Calculated properties

| Crystal | Space group | Functional | Result |
|---|---|---|---|
| AgCu3O2 | Cmce | DFT (PBEsol) | conventional cell volume 330.9 Å³; number of formula units Z 4 |
| NiAs-type nickel monoselenide | - | DFT (LDA) | volume of the conventional unit cell 57.66 Å³; number of atoms in the cell 4 |